Simulation summary

SrLaRu2Si2 in P4mm | r2SCAN | modulus of the lanthanum nuclear quadrupole coupling e²Qq/h: 5.72 MHz | highest zero-field quadrupole resonance frequency of the La nuclei: 1.23 MHz | principal component of the electric field gradient at the ruthenium site: 6.91 ×10²¹ V/m² | EFG asymmetry parameter η at the Ru site: 0.21 | modulus of the ruthenium nuclear quadrupole coupling e²Qq/h: 76.8 MHz | highest zero-field quadrupole resonance frequency of the Ru nuclei: 22.8 MHz
NaTlTcBr₆ in P3̄1c, No. 163 | r2SCAN+rVV10 | Tl 6s orbital occupancy per atom: 1.9 | mean energy of the filled thallium 6s states measured from the valence band edge: -3.65 eV | Tl 6p orbital occupancy per atom: 0.8 | Tc 4d orbital occupancy per atom: 5.3 | mean energy of the filled technetium 4d states measured from the valence band edge: -3.11 eV | Br 4p orbital occupancy per atom: 5.4
NiGeTeO₆ in P4₂nm, No. 102 | r2SCAN+U | magnetization M: 0.0 μ_B/atom
Mn11Si5 in Pm-3m | r2SCAN (remark: metallic, and in good metals electrons carry most of the heat) | Pugh's ratio B/G: 2.12 | longitudinal wave velocity: 7.07 km s⁻¹ | S-wave velocity V_S: 3.80 km s⁻¹ | average elastic wave velocity v_m: 4.24 km s⁻¹ | θ_D: 566 K | minimum lattice thermal conductivity κ_min: 1.6 W/(m K)
YSc₃S₆ in P2₁/m, No. 11, free holes | HSE06 + SOC | absolute Seebeck coefficient S(T = 900 K) at doping level N = 1e+18 cm⁻³: 600 μV/K | absolute Seebeck coefficient S(T = 900 K) at doping level N = 1e+19 cm⁻³: 402 μV/K | absolute Seebeck coefficient S(T = 900 K) at doping level N = 1e+20 cm⁻³: 209 μV/K | absolute Seebeck coefficient S(T = 900 K) at doping level N = 1e+21 cm⁻³: 56 μV/K
Ca₂Si(001) deposited on ZnSiN₂(010) | r2SCAN+rVV10 with HSE06 band edges | valence band discontinuity ΔE_v (positive if higher in Ca₂Si): 2.49 eV | conduction band discontinuity ΔE_c (positive if higher in Ca₂Si): -1.71 eV
Na₂BiCl₆ in C2/m, No. 12 | r2SCAN+rVV10 | electron affinity of an isolated layer: 7.31 eV | net magnetic moment of the monolayer: 1 μB per formula unit | geometric thickness of one layer (without vdW radii): 2.94 Å | basal spacing of the crystal: 5.80 Å | minimum interatomic separation between neighbouring layers: 3.61 Å
Y₂Au₃Al in Fmmm, No. 69 | r2SCAN | Y 4d orbital occupancy per atom: 2.1 | E_F-referenced center of mass of the occupied Y 4d partial DOS: -2.63 eV | Au 5d orbital occupancy per atom: 9.6 | E_F-referenced center of mass of the occupied Au 5d partial DOS: -4.95 eV | Al 3p orbital occupancy per atom: 2.5 | E_F-referenced center of mass of the occupied Al 3p partial DOS: -2.75 eV
ScTi4B6C2 in R-3m | r2SCAN | magnetization M: 0.0 μ_B/atom
Y₃ScC₂Se₂(112̄0) slab in P3m1, No. 156, 3.7 Å thick layer | PBEsol | surface IP: 3.5 eV
barium gadolinium tantalum oxide in C2/m, No. 12 | r2SCAN | average gadolinium spin moment with its induced spin polarisation included: 7 μB
Li₂Be₂PSb in P4mm, No. 99 | PBEsol | lowest zone-centre optic mode frequency (negative when imaginary): 100.1 cm^-1